PBEsol gives orthorhombic CaSr₃Ba₂ (Amm2) a unit cell volume of 623.9 Å³ and a number of formula units Z of 2.
PET-MAD-S 1.6 (machine-learned potential) predicts that Ga2AlP2As (P3m1) has a unit cell volume of 126.8 Å³ and a number of formula units Z of 1.
PBEsol gives cubic TiZrSnBaO₆ (F4̄3m) a unit cell volume (Z = 4) of 528.9 Å³.
PBE predicts that Y2ScInN4 (R-3m) has a unit cell volume (hexagonal axes) of 323.2 Å³ and a number of formula units Z of 3.
PBEsol gives HfZr4O10 (R-3m) a unit cell volume (hexagonal axes) of 485.8 Å³, a number of formula units Z of 3 and a volume per atom of 10.80 Å³.
PBEsol predicts that cubic CrP (F4̄3m) has a unit cell volume of 142.5 Å³ and a number of atoms in the cell of 8.
SevenNet-l3i5 (machine-learned potential) predicts that trigonal CTi₃O₈ (P3m1) has a unit cell volume (Z = 1) of 241.8 Å³ and a volume per atom of 20.15 Å³.
r2SCAN gives Hf2TcCu (Fm-3m) a unit cell volume (16 atoms) of 271.5 Å³ and a volume per atom of 16.97 Å³.
r2SCAN gives cubic Hg₃MgSe₄ (Pm3̄m) a unit cell volume of 184.2 Å³, a number of formula units Z of 1 and a volume per atom of 23.03 Å³.
r2SCAN predicts that cubic RhAuMg₂ (Fm3̄m) has a unit cell volume (Z = 4) of 252.9 Å³ and a volume per atom of 15.81 Å³.
r2SCAN gives trigonal AlGa₅As₄Sb₂ (P3m1) a unit cell volume (Z = 1) of 297.4 Å³.
PBEsol gives InAlPAs (P3m1) a unit cell volume of 96.08 Å³ and a number of atoms in the cell of 4.
r²SCAN+D4 predicts that Al2BN3 (Cmc21) has a unit cell volume (Z = 4) of 207.8 Å³.
rev-vdW-DF2 gives orthorhombic BeICl (I2₁2₁2₁) a unit cell volume (12 atoms) of 322.3 Å³.
r2SCAN predicts that monoclinic GeO₂ (C2/m) has a unit cell volume of 1549 Å³ and a number of formula units Z of 24.
revPBE predicts that cubic CdFeCo₂ (Fm3̄m) has a unit cell volume of 216.9 Å³ and a number of formula units Z of 4.
PBE gives rhombohedral ZnHgS₂ (R3m) a unit cell volume (hexagonal axes) of 281.0 Å³, a number of formula units Z of 3 and a volume per atom of 23.42 Å³.
BEEF-vdW gives triclinic AlInLi₂SeS₃ (P1) a unit cell volume of 179.9 Å³, a number of atoms in the cell of 8 and a volume per atom of 22.49 Å³.
PBE gives monoclinic RuInSr₂O₆ (P2₁/c) a unit cell volume of 268.2 Å³ and a number of formula units Z of 2.
TPSS predicts that LiPtCdGa (F-43m) has a unit cell volume (Z = 4) of 253.6 Å³ and a volume per atom of 15.85 Å³.
PBEsol predicts that monoclinic ScLuSe₂O₆F₂ (Pm) has a unit cell volume of 180.1 Å³, a number of formula units Z of 1 and a volume per atom of 15.01 Å³.
r2SCAN predicts that orthorhombic BaF₂ (Pnma) has a unit cell volume of 213.5 Å³, a number of formula units Z of 4 and a volume per atom of 17.79 Å³.
PBE+U gives Li3Fe4NiO8 (C2/m) a unit cell volume (32 atoms) of 302.4 Å³.
PBEsol gives monoclinic Al₃Ga₂Zr (C2/c) a unit cell volume (24 atoms) of 403.4 Å³.
SevenNet-l3i5+D3(BJ) (machine-learned potential) gives hexagonal KCdCO₃H (P6̄m2) a unit cell volume (7 atoms) of 95.52 Å³.
r2SCAN gives Fe5AlSi4 (P21) a unit cell volume of 450.4 Å³ and a number of atoms in the cell of 40.
PET-MAD-S 1.6 (machine-learned potential) predicts that Cd2SnS3 (P-3m1) has a unit cell volume of 129.6 Å³ and a number of atoms in the cell of 6.
MACE-MPA-0 (machine-learned potential) gives HfSiC2 (P3m1) (remark: doubtful: it relaxed to a cell whose proportions differ from the given one's by over 8%) a unit cell volume of 52.10 Å³ and a number of atoms in the cell of 4.
r²SCAN+SOC predicts that rhombohedral Zn₃PtMg₂ (R3̄m) has a unit cell volume (hexagonal axes) of 285.4 Å³ and a number of atoms in the cell of 18.
PBE gives cubic InAuLi₂ (F4̄3m) a unit cell volume (16 atoms) of 279.8 Å³.
PBEsol predicts that tetragonal Co₈Mo (I4/mmm) has a unit cell volume (18 atoms) of 193.3 Å³ and a volume per atom of 10.74 Å³.
HISS predicts that monoclinic PbSnPd₆Mg₄ (C2/m) has a unit cell volume of 401.3 Å³ and a number of atoms in the cell of 24.